DFT results

Compound  Symmetry  System  Theory  Remark  Result
SrIrPd$_2$Ga$_4$  #166  -  r2SCAN meta-GGA  -  Drude plasma energy ħΩ_p 4.60 eV; square root of the mean-square Fermi velocity 5.60 ×10⁵ m/s; ρλ 14.9 ×10⁻¹⁶ Ω m²; lowest plasma frequency ω$_p$ 2.71 eV; ω$_p$,max 5.30 eV; ρλ along the most favorable axis 12.0 ×10⁻¹⁶ Ω m²
C15 Laves phase BaPd2  Fd-3m  -  r2SCAN meta-GGA  -  TCR at room temperature 0.34 % per K; volume resistivity at 77 K 8.2 μΩ·cm; ρ$_{wire}$ (8 nm, 300 K, best of three axes) 100 μΩ·cm; current-weighted electron mean free path at room temperature 23 nm; Drude relaxation time at room temperature 33 fs; electronic thermal conductivity from the Wiedemann–Franz law at room temperature 20 W/(m·K)
LaMnGe$_3$  #194  -  r2SCAN meta-GGA  -  magnetic moment 0.6 Bohr magnetons per atom
InAl$_5$N$_5$Sb  #8  -  r2SCAN meta-GGA  -  average volume per atom 14 A^3/atom
C$_{12}$H$_8$BrFO  #9  -  r²SCAN+rVV10  -  E$_{form}$ -0.1 eV/atom
calcite-type aluminum orthoborate  #167  temperature: 300  Boltzmann equation in r²SCAN  -  orientation-averaged phonon thermal conductivity at room temperature from r²SCAN Boltzmann transport calculations 44.32 W/(m·K); lattice thermal conductivity along the least conductive direction at room temperature (BTE, r2SCAN) 42.53 W/(m·K); lattice thermal conductivity anisotropy ratio κ$_{max}$/κ$_{min}$ at room temperature (BTE, r2SCAN) 1.06; r2SCAN Boltzmann-equation mean phonon linewidth relative to frequency at room temperature 0.55 %; wave-like tunneling fraction of the lattice thermal conductivity at room temperature from the Boltzmann transport equation with r2SCAN 1.03 %
RbCeCu$_2$P$_2$  #164  -  r2SCAN meta-GGA  -  zz component of the Rb electric-field-gradient tensor in its principal axis system -8.38 ×10²¹ V/m²; asymmetry parameter of the electric field gradient at Rb 0.00; Rb NQCC (absolute value) 27.1 MHz; max. NQR freq. (Rb) 13.5 MHz; zz component of the Cu electric-field-gradient tensor in its principal axis system 10.4 ×10²¹ V/m²; asymmetry parameter of the electric field gradient at Cu 0.00
CoSeI  Pmmn  -  r²SCAN+rVV10  -  average volume per atom 24 A^3/atom
InAl7N8  Cm  neutral In vacancy, In-rich  r2SCAN meta-GGA  -  formation energy E$_f$ 5.7 eV
MgPdTeO$_6$  #163  -  r²SCAN shifted to the HSE06 gap  -  refractive index for 589 nm light polarised normal to the c axis 2.40; refractive index n in the crystallographic c direction at λ = 589 nm 2.11
Cu2ZnSiTeSe3  Cm  -  r²SCAN+rVV10  -  calculated density 5.49 g/cm^3; ΔE vs. competing phases 27 meV/atom; E$_{coh}$ 3.55 eV/atom
K2Cu3InF12  C2/m  -  r2SCAN meta-GGA  -  orbital-resolved DOS at E$_F$ for Cu 3d (eV⁻¹ per Cu atom) 0.23; orbital-resolved DOS at E$_F$ for In 5s (eV⁻¹ per In atom) 0.001; orbital-resolved DOS at E$_F$ for In 5p (eV⁻¹ per In atom) 0.00; orbital-resolved DOS at E$_F$ for F 2p (eV⁻¹ per F atom) 0.026
Ba$_2$CoRhGa$_6$  #166  -  r2SCAN meta-GGA  -  magnetic moment 0.0 Bohr magnetons per atom
lead bismuth oxyiodide (PbBiO$_2$I)  #107  -  DD-r²SCANH with spin-orbit coupling  -  lowest direct band-to-band transition energy minus band gap in DD-r2SCANH 0.20 eV
TaNbVO$_6$  #163  -  r²SCAN+U  -  magnitude of the V spin magnetic moment with spin-orbit coupling 2.02 μ_B
MoRhIr6  P-6m2  -  r2SCAN meta-GGA  metallic, and in good metals electrons carry most of the heat  Pugh's ratio B/G 2.20; longitudinal sound velocity v$_L$ 5.40 km/s; shear wave velocity 2.87 km/s; v$_m$ 3.21 km/s; Debye temperature T$_D$ 394 K; minimal lattice thermal conductivity (k$_{min}$) 1.1 W/(m·K)